| Formula | Symmetry | System | Functional | Remark | Result |
|---|---|---|---|---|---|
| Ca2ErUO6 | R3, rhombohedral | - | r²SCAN+U | - | μ_net without 4f moments 1 μB per formula unit; magnetization μ₀M without 4f moments 0.080 T |
| RbLiPtF6 | P312 | - | PBEsol | - | volume per atom 16.6 Å^3/atom |
| PdPt6Al | P4/mmm, tetragonal | - | r2SCAN | - | average Bader volume per Pd atom 13.7 Å³; average Bader volume per Pt atom 16.8 Å³; average Bader volume per Al atom 4.8 Å³ |
| B2TeO6 | P2_1/c, monoclinic | - | r²SCAN shifted to the HSE06 gap | - | absorption threshold for vertical transitions at α = 1 μm⁻¹ 5.40 eV; calculated absorption onset energy minus bandgap 0.17 eV; absorption threshold for vertical transitions at α = 10 μm⁻¹ 5.97 eV; absorption coefficient at 589 nm from direct transitions 0.00 per μm; ideal solar cell efficiency for a 0.5 μm thick absorber with direct absorption only 0.0 % |
| Ni3Zn2Sn2 | R3m, rhombohedral | - | r2SCAN | - | mean atoms-in-molecules (AIM) charge on Ni -0.39 e; mean atoms-in-molecules (AIM) charge on Zn 0.27 e; mean atoms-in-molecules (AIM) charge on Sn 0.31 e |
| K3BAs2 | C2/c | - | r²SCAN+rVV10 | - | single-crystal elastic constant C44 11.1 GPa; single-crystal elastic constant C55 13.6 GPa; single-crystal elastic constant C66 6.5 GPa; single-crystal elastic constant C15 -10.2 GPa; single-crystal elastic constant C25 0.9 GPa; single-crystal elastic constant C35 1.7 GPa |
| AgRhF6 | Fm-3m, cubic | - | r2SCAN | - | absolute difference between majority- and minority-spin VBM energies 0.05 eV; energy separation between the spin-up and spin-down conduction band minima 1.63 eV |
| V3Mo3Si2(10-10) surface | R32, rhombohedral | 9.7 Å slab | HSE12s | - | D(E) averaged from about 0.2 eV below to about 0.2 eV above EF 0.541 states/eV per atom |
| RbNdGeS4 | P2_1/m, monoclinic | - | HSE06 | 4f levels left out | calculated Eg (direct) 3.30 eV |
| PtAuPb2 | Pmma, orthorhombic | - | r2SCAN | - | E_f -0.15 eV per atom |
| Hf2TiSi4SbSe | Amm2 | - | r2SCAN | - | volume per atom 17.3 Å^3/atom |
| Bi2OS2 | P4/nmm, tetragonal | interstitial S (S_{i}) | r²SCAN+rVV10 with HSE06 band edges | - | ZPL (h⁺ capture at q = +3) 0.71 eV; dFC (hole capture, initial charge state +3) 0.52 eV; mean phonon energy of the q → q + 1 hole-capture transition with q = +3 33 meV; classical barrier height Eb for nonradiative h⁺ capture at q = +3 0.02 eV |
| CuAl3Se5 | P1 | - | r2SCAN | - | frequency ω of the strongest infrared-active mode 340 cm⁻¹; IR intensity of the most intense mode 465 km/mol; IR intensity summed over all modes 2744 km/mol; highest polar LO phonon frequency 424 cm⁻¹ |
| S-on-Sb substitutional defect at the interface of InAs on (001)-oriented GaSb | - | 1.33 x 10^14 cm^-2 | HSE06 | - | relative energy (Sb site in bulk-like GaSb vs. main interface site) 0.29 eV; energy of the Sb-site substitutional defect in the first atomic layer on the GaSb side, relative to the primary interface site 0.00 eV |
| K2Ir3O9 | I23, cubic | - | r2SCAN | - | D(EF) with spin-orbit interaction 0.33 per eV per atom; E_coh (SOC) 4.44 eV per atom |
| MgZrZn | I4mm, tetragonal | - | r2SCAN | - | number of electrons in occupied 4d states per Zr atom 3.6; band center ε_4d − EF of occupied Zr states -1.42 eV; number of electrons in occupied 3d states per Zn atom 10; band center ε_3d − EF of occupied Zn states -7.35 eV |